Calculated properties

Q: What does r2SCAN+rVV10 with HSE06 band edges give for rhombohedral InF3(11-20) with a TiSi2(010) (Cmcm) overlayer, fit 2 (remark: this method failed a lab check: a barrier's change between two metals on one substrate)?
A: The electron barrier is 0.152 eV and the hole barrier is 6.29 eV.

Q: What does r2SCAN+rVV10 with HSE06 band edges give for spinel ZnRh2O4(100) with a monoclinic Co2Al9(001) overlayer (remark: this method failed a lab check: a barrier's change between two metals on one substrate)?
A: The electron barrier is 1.07 eV and the hole barrier is 1.86 eV.

Task: estimate the r2SCAN with HSE06 band edges result for Cu3Se2/O-terminated diamond(110) (remark: this method failed its lab check).
Answer: electron barrier 3.95 eV and hole barrier 1.35 eV

Task: estimate the r2SCAN+rVV10 with HSE06 band edges result for a Pt(111)/rock salt-structured SrO(110) stack.
Answer: electron barrier 2.43 eV

Task: estimate the DFT-r2SCAN result for S in place of Si at the interface of CoSi2(001) on Si(001), with half a plane of Co (1.69×10¹⁴ per cm²) (remark: another sort of site lies lower; a lone dopant may differ; an idealized interface; this method failed its lab check).
Answer: electron barrier 0.56 eV and hole barrier 0.22 eV

Q: What does r2SCAN+rVV10 with HSE06 band edges give for 4H SiC(10-10) with a tetragonal Mo5Si3(100) overlayer (remark: this method failed a lab check: a barrier's change between two metals on one substrate)?
A: The electron barrier is 1.61 eV and the hole barrier is 1.53 eV.

Q: What does r2SCAN+rVV10 with HSE06 band edges give for Os(0001) on CaF2(110) (fluorite structure)?
A: The electron barrier is 4.59 eV.

Q: What does r2SCAN+rVV10 with HSE06 band edges give for tetragonal CsN3(112) with a β′-NbRu(101) overlayer (remark: this method failed a lab check: a barrier's change between two metals on one substrate)?
A: The electron barrier is 1.72 eV and the hole barrier is 3.68 eV.

Task: estimate the r2SCAN+rVV10 with HSE06 band edges result for trigonal Si3N4(10-10) with an orthorhombic Cr3C2(001) overlayer (remark: this method failed a lab check: a barrier's change between two metals on one substrate).
Answer: electron barrier 3.91 eV and hole barrier 2.23 eV

Q: What does r2SCAN+rVV10 with HSE06 band edges give for tetragonal CuAlSe2(110) with a NiAs-type RhTe(10-10) overlayer (remark: this method failed a lab check: a barrier's change between two metals on one substrate)?
A: The electron barrier is 1.24 eV and the hole barrier is 1.07 eV.

Q: What does r2SCAN with HSE06 band edges give for Pd2Si/GaP(001) (remark: this method failed a lab check: a barrier's change between two contacts on one III–V crystal; this method failed a lab check: a barrier's change between two nitrides or other such compounds on Si or Ge)?
A: The electron barrier is 1.32 eV and the hole barrier is 0.911 eV.

Task: estimate the r2SCAN+rVV10 with HSE06 band edges result for Bi(0001) on SnO2-ended BaSnO3(001) (cubic perovskite structure).
Answer: electron barrier 0.129 eV

Q: What does r2SCAN+rVV10 with HSE06 band edges give for a Bi(0001)/fluorite-structured CeO2(111) stack?
A: The electron barrier is 0.95 eV.

Q: What does r2SCAN with HSE06 band edges give for SrSi/Si(111)?
A: The electron barrier is 0.682 eV and the hole barrier is 0.437 eV.

Task: estimate the r2SCAN+rVV10 with HSE06 band edges result for orthorhombic SrCaGe(001) with an orthorhombic W2C(010) overlayer (remark: this method failed a lab check: a barrier's change between two metals on one substrate).
Answer: electron barrier 0.22 eV and hole barrier 0.64 eV

Task: estimate the r2SCAN+rVV10 with HSE06 band edges result for cubic CdF2(111) with a hexagonal V2AlC(0001) overlayer (remark: this method failed a lab check: a barrier's change between two metals on one substrate).
Answer: electron barrier 0.223 eV and hole barrier 5.00 eV

Q: What does r2SCAN with HSE06 band edges give for Ru2Si/AlGaSb2(110) (remark: this method failed a lab check: a barrier's change between two contacts on one III–V crystal; this method failed a lab check: a barrier's change between two nitrides or other such compounds on Si or Ge)?
A: The electron barrier is 0.419 eV and the hole barrier is 0.429 eV.

Task: estimate the r2SCAN+rVV10 with HSE06 band edges result for trigonal Ge2Sb2Te5(0001) with an A15 Nb3Au(111) overlayer (remark: this method failed a lab check: a barrier's change between two metals on one substrate).
Answer: electron barrier 0.47 eV and hole barrier -0.13 eV

Q: What does r2SCAN with hybrid band edges give for amorphous Al2Si2O7/1L-MoS2 (remark: a learned potential made the glass; this method failed its lab check)?
A: The electron barrier is 2.692 eV and the hole barrier is 3.774 eV.

Q: What does r2SCAN+rVV10 with HSE06 band edges give for a Rh(111)/ZrO2(100) (polar orthorhombic hafnia type) stack?
A: The electron barrier is 1.95 eV.

Q: What does r2SCAN with hybrid band edges give for amorphous Zn0.7Sc0.3O0.7N0.3/4H-SiC (remark: a learned potential made the glass; this method failed a lab check: barrier for electrons)?
A: The electron barrier is -1.113 eV.

Q: What does r2SCAN+rVV10 with HSE06 band edges give for a W(110)/rock salt-structured NaCl(001) stack?
A: The electron barrier is 2.67 eV.

Task: estimate the r2SCAN+rVV10 with HSE06 band edges result for trigonal Te(10-10) with an orthorhombic ScGe(001) overlayer (remark: this method failed a lab check: a barrier's change between two metals on one substrate).
Answer: electron barrier 0.438 eV and hole barrier -0.0264 eV

Q: What does r2SCAN+rVV10 with HSE06 band edges give for orthorhombic MgB7(001) with a cubic TiIr3(110) overlayer (remark: this method failed a lab check: a barrier's change between two metals on one substrate)?
A: The electron barrier is 0.99 eV and the hole barrier is 1.16 eV.